DFT results

r2SCAN+rVV10 predicts that the Cu(110)–1L-SnSe2 interface (remark: the sheet didn't stay whole) has a unrelaxed work of separation of 3.518 J/m², a spacing of 1.561 Å, a work function of the contact of 4.502 eV and a change of vacuum level on adding the sheet of 0.844 eV.
r2SCAN+DMFT at 600 K with a fixed double counting predicts that Ti3Ta2Fe10Sn5 in I4/mmm (double counting: fixed, bands: r2scan, kelvin: 600) has a magnetic ions' share of the states at the poorer edge of the gap by DMFT, taken as 0 if there is no gap or a wide band sets it of 0.00 %.
DFT (r2SCAN) gives a neutral Hf vacancy defect in HfZr3O8 in I-42m, No. 121 (Hf-rich) (remark: ends as O on Hf's site beside a vacancy of O) a unrelaxed formation energy of 18.39 eV and a change of net moment of 2 μB.
DFT (r2SCAN) predicts that Sc3MgN in Pm-3m, No. 221 has a rms displacement along one axis at 0 K (Sc) of 0.046 Å, a rms displacement along one axis at 0 K (Mg) of 0.055 Å and a rms displacement along one axis at 0 K (N) of 0.057 Å.
DFT (r2SCAN) predicts that SrPt3Ge in P4/nmm, No. 129 has a resistivity times mean free path along worst axis of 35.5 ×10⁻¹⁶ Ω m².
DFT (r2SCAN) predicts that TbCu2In in Fm-3m, No. 225 has a mean Bader charge (Tb) of 1.43 e, a mean Bader charge (Cu) of -0.61 e and a mean Bader charge (In) of -0.21 e.
DFT (r2SCAN) predicts that BiMgO2F in P4mm has a field gradient Vzz (F) of 0.75 ×10²¹ V/m² and a field gradient's asymmetry (F) of 0.00.
r2SCAN+U gives Ca3Ni2V3O12 in I-42d an energy of formation of -2.61 eV per atom.
DFT (r2SCAN) gives Zn3GeO5 in P63/mmc, No. 194 a density of 6.34 g/cm³, an energy above competing phases of 215 meV/atom and a cohesive energy of 4.01 eV/atom.
DFT (r2SCAN) gives NaPtPaS3 in Cmcm, No. 63 a mean electron mass of 11.00 electron masses.
hybrid DFT (HSE06) gives the Hf 4f7/2 core level of o-hafnium(IV) oxide in Pca21, No. 29 a binding energy from the valence band top of 13.66 eV.
DFT (r2SCAN) gives the (211) surface plane of Ti4CrSi3 in I4/mcm, No. 140 (top layer Ti, then 2 Ti) a surface energy of 2.13 J/m².